Simulation summary

We ran r2SCAN with spin–orbit coupling on electrons in tetragonal Th$_{2}$N$_{2}$Te in I4/mmm, #139 and found that its Seebeck coefficient at 300 K (doping 1e+18 per cm³) is -693 μV/K, its Seebeck coefficient at 300 K (doping 1e+19 per cm³) is -496 μV/K, its Seebeck coefficient at 300 K (doping 1e+20 per cm³) is -301 μV/K and its Seebeck coefficient at 300 K (doping 1e+21 per cm³) is -130 μV/K. When cubic K$_{2}$NaGdF$_{6}$ in Fm-3m, #225 is calculated with r2SCAN, the nearest neighbours (Gd–F) is 2.19 Å, the nearest neighbours (Na–F) is 2.21 Å and the nearest neighbours (K–F) is 3.12 Å.